Calculations on mobile holes (h⁺) in monoclinic C₄H₈BNaO₄ (C2/c, #15) with r2SCAN + SOC yield a Seebeck coefficient at 600 K and a carrier concentration of 1e+18 cm⁻³ of 735 uV/K, a Seebeck coefficient at 600 K and a carrier concentration of 1e+19 cm⁻³ of 536 uV/K, a Seebeck coefficient at 600 K and a carrier concentration of 1e+20 cm⁻³ of 338 uV/K and a Seebeck coefficient at 600 K and a carrier concentration of 1e+21 cm⁻³ of 138 uV/K.
With r2SCAN, we obtain for orthorhombic Mo₂N (dimolybdenum nitride) (Pbcn, #60) a Mo 4d projected DOS at the Fermi level (states/eV per Mo atom) of 0.85 and a N 2p projected DOS at the Fermi level (states/eV per N atom) of 0.099.
Calculations on tetragonal V₃WCr₄ (P4/mmm, #123) with r2SCAN (remark: metallic, and in good metals electrons carry most of the heat) yield a B/G of 2.13, a v_l of 5.61 km s⁻¹, a shear-wave speed c_s of 3.01 km s⁻¹, a v_m of 3.36 km s⁻¹, a θ_Debye of 427 K and a κ_min of 1.2 W/m·K.
Calculations on tetragonal CuMgO₂ (I4₁/amd, #141) with r2SCAN yield a m* of holes parallel to the (001) plane of 1.7 m_0 and a hole effective mass along the c axis of 47 m_0.
With optB86b-vdW, we obtain for rhombohedral Sn₂O₃ (tin sesquioxide) (R3̄, #148) an interlayer sliding barrier of 2.26 meV/Å².
With r2SCAN with HSE06 band edges, we obtain for a Mg_{Cu} center in monoclinic Cu₂Al₂TeSe₃ (C2, #5) a transition level (+/-) above E_v of 1.94 eV and a transition level (+/-) below E_c of 0.15 eV.
With r2SCAN, we obtain for triclinic Sr₅FeMo₄O₁₅ (P1, #1) an average iron spin moment with its induced spin polarisation included of 4.48 Bohr magnetons.
With r2SCAN, we obtain for Eu3Pt7B2 (R-3m) an EFG asymmetry (B) of 0.00.
With phonons at Γ and the response to a field (r2SCAN), we obtain for cubic BiRhSe (P2₁3, #198) (temperature: 600, bands: hse06, carriers: holes, doping: 19) an ε_static as supplied to AMSET of 35.0 and an effective polar optical phonon energy of 20 meV.
With r2SCAN, we obtain for Ni3Ti-type TiPd₃ (at 300 K) (remark: metallic, and in good metals electrons carry most of the heat; the lattice part leaves out scattering by electrons, so may be too high) a κ_e (Wiedemann–Franz, 300 K) of 20 W/m·K, a phonon thermal conductivity of 4.1 W/m·K, a lattice thermal conductivity κ_pure of isotopically pure material of 4.2 W/m·K, a phonon thermal conductivity κ_ph in grains of size 100 nm of 3.4 W/m·K, a lattice thermal diffusivity α_L of 1.5 mm²/s, an isochoric heat capacity per unit volume of 2.67 MJ/(m³ K) and an anharmonic linewidth/frequency (heat-capacity-weighted, %) of 1.4.
Calculations on mobile holes (h⁺) in rhombohedral Sr₄SnO₆ (R3̄c, #167) with r2SCAN + SOC (remark: The holes are so heavy that they may hop rather than move in bands, which the calculation assumes) yield a Seebeck coefficient at 600 K and a carrier concentration of 1e+18 cm⁻³ of 854 uV/K, a Seebeck coefficient at 600 K and a carrier concentration of 1e+19 cm⁻³ of 656 uV/K, a Seebeck coefficient at 600 K and a carrier concentration of 1e+20 cm⁻³ of 457 uV/K and a Seebeck coefficient at 600 K and a carrier concentration of 1e+21 cm⁻³ of 258 uV/K.
Calculations on tetragonal Hg₂SnGeP₄ (I4̄, #82) with PBEsol yield a ΔE_f of 0.0 eV/atom.